Calculated properties

Ti$_{3}$CoC$_{4}$ in Cmmm, double counting: fixed, bands: pbesol, kelvin: 600 by PBEsol+DMFT at 600 K with a fixed double counting, paramagnetic -> band gap of the paramagnetic state from DMFT 0.0 eV, DMFT mass enhancement 1.16, Sommerfeld coefficient γ per formula unit from DMFT 8.6 mJ/(mol K²), largest long-time local moment (z component, paramagnetic DMFT) 0.15 Bohr magnetons, largest DMFT instantaneous on-site magnetic moment (z component) 1.49 Bohr magnetons
Mn2NbSi in Fm-3m, j: 0.95, double counting: fixed, bands: pbesol, kelvin: 600 by PBEsol+DMFT at 600 K with J = 0.95 eV and a fixed double counting, paramagnetic -> band gap of the paramagnetic state from DMFT 0.0 eV, DMFT mass enhancement 3.60, Sommerfeld coefficient γ per formula unit from DMFT 41.2 mJ/(mol K²), largest long-time local moment (z component, paramagnetic DMFT) 1.70 Bohr magnetons, largest DMFT instantaneous on-site magnetic moment (z component) 2.63 Bohr magnetons
Ti4GeSi7 in I212121 by PBEsol+DMFT at 600 K with a fixed double counting, paramagnetic -> band gap of the paramagnetic state from DMFT 0.0 eV, DMFT mass enhancement 1.10, Sommerfeld coefficient γ per formula unit from DMFT 13.0 mJ/(mol K²), largest DMFT instantaneous on-site magnetic moment (z component) 1.64 Bohr magnetons, largest long-time local moment (z component, paramagnetic DMFT) 0.10 Bohr magnetons
Co7Ni2Al in P4/mmm, double counting: fixed, bands: r2scan, kelvin: 600 by r2SCAN+DMFT at 600 K with a fixed double counting, paramagnetic -> band gap of the paramagnetic state from DMFT 0.0 eV, largest long-time local moment (z component, paramagnetic DMFT) 1.03 Bohr magnetons, largest DMFT instantaneous on-site magnetic moment (z component) 1.66 Bohr magnetons
CrRh$_{3}$ in Pm$\bar{3}$m by r2SCAN+DMFT at 600 K with a fixed double counting, paramagnetic -> band gap of the paramagnetic state from DMFT 0.0 eV, largest DMFT instantaneous on-site magnetic moment (z component) 2.70 Bohr magnetons, largest long-time local moment (z component, paramagnetic DMFT) 1.77 Bohr magnetons
Ti3SiN2 in P63/mmc by r2SCAN+DMFT at 600 K with a fixed double counting, paramagnetic -> band gap of the paramagnetic state from DMFT 0.0 eV, DMFT mass enhancement 1.15, Sommerfeld coefficient γ per formula unit from DMFT 6.3 mJ/(mol K²), largest DMFT instantaneous on-site magnetic moment (z component) 1.55 Bohr magnetons, largest long-time local moment (z component, paramagnetic DMFT) 0.08 Bohr magnetons
LiBa$_{4}$MnWTeO$_{12}$ in P3m1, double counting: following, kelvin: 600 by PBEsol+DMFT at 600 K, paramagnetic -> band gap of the paramagnetic state from DMFT 1.3 eV, largest long-time local moment (z component, paramagnetic DMFT) 4.79 Bohr magnetons, largest DMFT instantaneous on-site magnetic moment (z component) 4.81 Bohr magnetons
Co2Pt3 in P-3m1, double counting: fixed, bands: r2scan, kelvin: 600 by r2SCAN+DMFT at 600 K with a fixed double counting, paramagnetic -> band gap of the paramagnetic state from DMFT 0.0 eV, largest long-time local moment (z component, paramagnetic DMFT) 1.33 Bohr magnetons, largest DMFT instantaneous on-site magnetic moment (z component) 1.76 Bohr magnetons
HfMoCo$_{4}$Al$_{2}$ in P4/mmm, double counting: fixed, bands: pbesol, kelvin: 600 by PBEsol+DMFT at 600 K with a fixed double counting, paramagnetic -> band gap of the paramagnetic state from DMFT 0.0 eV, DMFT mass enhancement 2.02, Sommerfeld coefficient γ per formula unit from DMFT 60.0 mJ/(mol K²), largest long-time local moment (z component, paramagnetic DMFT) 0.55 Bohr magnetons, largest DMFT instantaneous on-site magnetic moment (z component) 1.74 Bohr magnetons
Ti$_{3}$Mn$_{3}$C in Fd$\bar{3}$m, double counting: fixed, bands: pbesol, kelvin: 600 by PBEsol+DMFT at 600 K with a fixed double counting, paramagnetic -> band gap of the paramagnetic state from DMFT 0.0 eV, DMFT mass enhancement 2.28, Sommerfeld coefficient γ per formula unit from DMFT 54.1 mJ/(mol K²), largest long-time local moment (z component, paramagnetic DMFT) 1.46 Bohr magnetons, largest DMFT instantaneous on-site magnetic moment (z component) 2.54 Bohr magnetons
CaNi2P4 in Fddd by PBEsol+DMFT at 600 K with a fixed double counting, paramagnetic -> band gap of the paramagnetic state from DMFT 0.0 eV, DMFT mass enhancement 1.16, Sommerfeld coefficient γ per formula unit from DMFT 6.6 mJ/(mol K²), largest DMFT instantaneous on-site magnetic moment (z component) 0.97 Bohr magnetons, largest long-time local moment (z component, paramagnetic DMFT) 0.06 Bohr magnetons
La$_{4}$NiTi$_{2}$N$_{7}$ in I4mm by r2SCAN+DMFT at 600 K with a fixed double counting, paramagnetic -> band gap of the paramagnetic state from DMFT 0.0 eV, largest DMFT instantaneous on-site magnetic moment (z component) 1.35 Bohr magnetons, largest long-time local moment (z component, paramagnetic DMFT) 0.73 Bohr magnetons
TiVGaN in P$\bar{3}$m1 by r2SCAN+DMFT at 600 K with a fixed double counting, paramagnetic -> band gap of the paramagnetic state from DMFT 0.0 eV, DMFT mass enhancement 1.24, Sommerfeld coefficient γ per formula unit from DMFT 5.4 mJ/(mol K²), largest DMFT instantaneous on-site magnetic moment (z component) 1.82 Bohr magnetons, largest long-time local moment (z component, paramagnetic DMFT) 0.18 Bohr magnetons
ScCo$_{2}$Sn in P4/mmm, double counting: fixed, bands: pbesol, kelvin: 600 by PBEsol+DMFT at 600 K with a fixed double counting, paramagnetic -> band gap of the paramagnetic state from DMFT 0.0 eV, DMFT mass enhancement 2.00, Sommerfeld coefficient γ per formula unit from DMFT 31.6 mJ/(mol K²), largest long-time local moment (z component, paramagnetic DMFT) 0.51 Bohr magnetons, largest DMFT instantaneous on-site magnetic moment (z component) 1.44 Bohr magnetons
Ti$_{2}$Ta$_{2}$NbC$_{5}$ in R3m by r2SCAN+DMFT at 600 K with a fixed double counting, paramagnetic -> band gap of the paramagnetic state from DMFT 0.0 eV, DMFT mass enhancement 1.00, Sommerfeld coefficient γ per formula unit from DMFT 7.4 mJ/(mol K²), largest DMFT instantaneous on-site magnetic moment (z component) 1.64 Bohr magnetons, largest long-time local moment (z component, paramagnetic DMFT) 0.10 Bohr magnetons
YFe$_{2}$Ga in Pmma by PBEsol+DMFT at 600 K with a fixed double counting, paramagnetic -> band gap of the paramagnetic state from DMFT 0.0 eV, largest DMFT instantaneous on-site magnetic moment (z component) 2.27 Bohr magnetons, long-time μ$_{loc}$ (DMFT) 1.65 Bohr magnetons
Zr$_{2}$FeCo$_{3}$ in R$\bar{3}$m by PBEsol+DMFT at 600 K with a fixed double counting, paramagnetic -> band gap of the paramagnetic state from DMFT 0.0 eV, DMFT mass enhancement 1.99, Sommerfeld coefficient γ per formula unit from DMFT 46.4 mJ/(mol K²), largest DMFT instantaneous on-site magnetic moment (z component) 2.12 Bohr magnetons, largest long-time local moment (z component, paramagnetic DMFT) 1.30 Bohr magnetons
Ti3Mn in Fm-3m, double counting: fixed, bands: r2scan, kelvin: 600 by r2SCAN+DMFT at 600 K with a fixed double counting, paramagnetic -> band gap of the paramagnetic state from DMFT 0.0 eV, DMFT mass enhancement 1.30, Sommerfeld coefficient γ per formula unit from DMFT 23.6 mJ/(mol K²), largest long-time local moment (z component, paramagnetic DMFT) 0.50 Bohr magnetons, largest DMFT instantaneous on-site magnetic moment (z component) 2.12 Bohr magnetons
TiSi2-type TiGe$_{2}$ by PBEsol+DMFT at 600 K with a fixed double counting, paramagnetic -> band gap of the paramagnetic state from DMFT 0.0 eV, DMFT mass enhancement 1.14, Sommerfeld coefficient γ per formula unit from DMFT 3.0 mJ/(mol K²), largest DMFT instantaneous on-site magnetic moment (z component) 1.64 Bohr magnetons, largest long-time local moment (z component, paramagnetic DMFT) 0.05 Bohr magnetons; vs experiment: band gap 0 eV (metallic, no gap)
Ti$_{3}$CrSn$_{8}$ in C2, double counting: fixed, bands: r2scan, kelvin: 600 by r2SCAN+DMFT at 600 K with a fixed double counting, paramagnetic -> band gap of the paramagnetic state from DMFT 0.0 eV, long-time μ$_{loc}$ (DMFT) 1.40 Bohr magnetons, equal-time local moment from DMFT 2.44 Bohr magnetons